Computed values

- Cu$_{3}$ScAl$_{2}$Se$_{6}$ in C2, #5: rVV10 unit-cell volume (24 atoms) 544.3 Å³, volume per atom 22.68 Å³
- AsP in Pnma, #62: vdW-DF-cx unit-cell volume (Z = 4) 161.6 Å³
- CoPtGa$_{2}$O$_{6}$ in I2$_{1}$2$_{1}$2$_{1}$, #24: r2SCAN+U unit-cell volume 876.0 Å³, number of formula units Z 8, volume per atom 10.95 Å³
- HfNi4Pt in F-43m: HSE06 unit-cell volume (24 atoms) 300.8 Å³
- Zr$_{2}$MnRh in P4/mmm, #123: r²SCAN unit-cell volume (4 atoms) 67.04 Å³, volume per atom 16.76 Å³
- CsCl-type potassium bromide: optB86b-vdW unit-cell volume 61.44 Å³, number of formula units Z 1
- MoCo$_{5}$ in P-62m, #189: r2SCAN+rVV10 (remark: doubtful) unit-cell volume (6 atoms) 67.25 Å³, volume per atom 11.21 Å³
- KPtS$_{2}$O$_{9}$ in P-1, #2: r²SCAN unit-cell volume 350.7 Å³, number of atoms in the cell 26
- YAlCl6 in C2: PET-OMat-S+D3(BJ) (machine-learned potential) unit-cell volume 415.9 Å³, number of formula units Z 2
- Pb4SSe3 in Pmmm: PET-MAD-S 1.6 (machine-learned potential) unit-cell volume 231.0 Å³, number of formula units Z 1, volume per atom 28.88 Å³
- mercury selenide in Pnma, #62: rev-vdW-DF2 unit-cell volume (8 atoms) 219.9 Å³
- Ag$_{2}$Ni$_{5}$Ge$_{4}$O$_{14}$ in P-1, #2: PBE+U unit-cell volume (25 atoms) 326.0 Å³, volume per atom 13.04 Å³